Calculated properties

[PBE+U] Mg2NiF6 (P42/mnm) (remark: other calculations of this phase find no net moment): net moment per formula unit = 2.00 μB
[DFT (PBEsol)] rhombohedral Fe7NbTa5 (R3m) (remark: another spin order may be lower): net moment per formula unit = 7.92 μB
[DFT (r2SCAN)] MgCoIn2 (Cmcm): net moment per formula unit = 1.0 μB
[r2SCAN+rVV10] triclinic Ag7NiS8Sb8 (P1): net moment per formula unit = 0.00 μB